Calculated properties

compound; symmetry; functional; result
GeHfO3; R3m; r²SCAN; "cell volume V (hexagonal axes) 211.0 Å³; number of atoms in the cell 15; volume per atom 14.07 Å³"
PdPtNi2; P2/m; EAM (force field); "cell volume V 51.32 Å³; number of formula units Z 1"